Simulation summary

We ran r2SCAN on cristobalite-type BPO4 and found that its unit cell volume (12 atoms) is 126.1 Å³.
We ran PET-OMat-S (machine-learned potential) on Pd4Au2Ag3 in C2/m and found that its unit cell volume is 299.1 Å³ and its number of atoms in the cell is 18.